When ErPm2Li3Se6 (C2/m) is calculated with r2SCAN shifted to the HSE06 gap (remark: 4f levels left out), the calculated onset–gap separation (E_onset − E_gap) is 1.06 eV, the E_onset (direct absorption, α = 10/μm) is 3.37 eV, the optical absorption coefficient for vertical transitions at a wavelength of 589 nm is 0.00 per μm and the photovoltaic efficiency limit of a 0.5 μm film from direct optical transitions is 1.8 %.
When Ca3USc2P6 (C2/m) is calculated with r2SCAN shifted to the HSE06 gap, the calculated onset–gap separation (E_onset − E_gap) is 0.10 eV, the E_onset (direct absorption, α = 10/μm) is 1.74 eV, the optical absorption coefficient for vertical transitions at a wavelength of 589 nm is 31 per μm and the photovoltaic efficiency limit of a 0.5 μm film from direct optical transitions is 29.1 %.